DFT results

At the SevenNet-0 (machine-learned potential) level, PdNi<sub>11</sub>V<sub>2</sub>Ca<sub>2</sub> (I4/mmm) shows a cell volume V (Z = 2) of 414.2 Å³.
At the r2SCAN level, Ni<sub>3</sub>Ge<sub>2</sub> (R-3m) shows a cell volume V (hexagonal axes) of 388.5 Å³ and a number of atoms in the cell of 30.
According to MACE-MPA-0 (machine-learned potential), GaNi<sub>2</sub>Ti<sub>2</sub> (P4/mbm) has a conventional cell volume of 138.9 Å³, a number of atoms in the cell of 10 and a volume per atom of 13.89 Å³.
At the PBE level, Pt<sub>2</sub>Ru (P-3m1) shows a volume of the conventional unit cell of 44.97 Å³ and a number of formula units Z of 1.
At the PBEsol level, CsRb3P2I10 (Pmm2) shows a cell volume V of 694.2 Å³ and a number of formula units Z of 1.
At the MACE-MPA-0 (machine-learned potential) level, TiMgS<sub>3</sub> (C2/c) shows a volume of the unit cell (Z = 8) of 879.4 Å³ and a volume per atom of 21.98 Å³.
At the PBEsol level, MgZr3Cu2NiAl2 (Amm2) shows a cell volume (18 atoms) of 296.4 Å³ and a volume per atom of 16.47 Å³.
According to r2SCAN+rVV10, TlI (P6<sub>3</sub>/mmc) has a unit cell volume of 210.1 Å³, a number of formula units Z of 2 and a volume per atom of 52.52 Å³.
At the r2SCAN level, ScSi<sub>3</sub> (Cmcm) shows a unit cell volume (32 atoms) of 565.8 Å³ and a volume per atom of 17.68 Å³.
At the r2SCAN level, SnPdEr (P-62m) shows a volume of the conventional unit cell (9 atoms) of 193.1 Å³.
At the r2SCAN level, MgAgLuTe<sub>3</sub> (R3m) shows a cell volume (hexagonal axes, 18 atoms) of 535.0 Å³ and a volume per atom of 29.72 Å³.
At the PET-OMat-S (machine-learned potential) level, ZnInYLa (F-43m) shows a volume of the unit cell of 435.3 Å³ and a number of formula units Z of 4.
At the AM05 level, L12 Pt<sub>3</sub>Al shows a unit-cell volume of 57.73 Å³ and a number of atoms in the cell of 4.
At the r2SCAN level, ordered GeS<sub>0.25</sub>Se<sub>0.25</sub>Te<sub>0.5</sub> (Fmm2) shows a cell volume V of 813.0 Å³ and a number of atoms in the cell of 32.
According to PET-MAD-S 1.6 (machine-learned potential), Mo<sub>5</sub>NbTi<sub>3</sub> (Imm2) has a unit cell volume of 292.4 Å³ and a number of formula units Z of 2.
At the PET-MAD-S 1.6 (machine-learned potential) level, VScC<sub>2</sub> (R-3m) shows a cell volume V (hexagonal axes, 12 atoms) of 125.9 Å³.